First-principles data

DFT-r2SCAN run on MgZrCu (P-62m) finished: unit cell volume = 163.3 Å³, number of formula units Z = 3
PET-MAD-S 1.6+D3(BJ) (machine-learned potential) run on C8H10N2O6 (P1) finished: conventional cell volume (26 atoms) = 234.5 Å³
DFT-PBEsol run on MgGa2SnN4 (I-42m) finished: unit cell volume (16 atoms) = 201.2 Å³, volume per atom = 12.58 Å³
TM run on RbCsAg2Au2P2 (C2) finished: unit cell volume = 492.9 Å³, number of formula units Z = 2, volume per atom = 30.80 Å³
HISS run on Ru7Si2O12 (C2/c) finished: volume of the conventional unit cell = 869.7 Å³, number of atoms in the cell = 84, volume per atom = 10.35 Å³
DFT-HSE06 run on HgAl2Po4 (I-4) finished: volume of the unit cell = 498.3 Å³, number of formula units Z = 2
r2SCAN+D3(BJ) run on AsSeBr (P21/m) finished: cell volume (6 atoms) = 159.8 Å³, volume per atom = 26.64 Å³
DFT (LDA) run on Sc2AlBi3 (P-6m2) finished: unit-cell volume = 156.5 Å³, number of atoms in the cell = 6
DFT-HSE06 run on MgAgCl3 (R-3) finished: unit cell volume (hexagonal axes, Z = 6) = 684.5 Å³
DFT-PBEsol run on CaSn2S3 (P-3m1) finished: volume of the unit cell (6 atoms) = 141.8 Å³
DFT-r2SCAN run on Rb2TeO2F4 (I4/m) finished: unit cell volume = 340.4 Å³, number of atoms in the cell = 18
DFT-r2SCAN run on Mn3Fe (P21/m) finished: conventional cell volume = 104.5 Å³, number of atoms in the cell = 8
DFT-r2SCAN run on CaSn2Se4F2 (R-3m) finished: unit cell volume (hexagonal axes) = 629.6 Å³, number of atoms in the cell = 27, volume per atom = 23.32 Å³
DFT-PBEsol run on HfZrCTe (P-6m2) finished: volume of the unit cell = 138.8 Å³, number of formula units Z = 2
SevenNet-0 (machine-learned potential) run on Ca2RhVO6 (P4/mmm) finished: unit cell volume (Z = 1) = 118.0 Å³
DFT-r2SCAN run on LaAcAl2O6 (Fm-3m) finished: volume of the unit cell = 448.0 Å³, number of formula units Z = 4, volume per atom = 11.20 Å³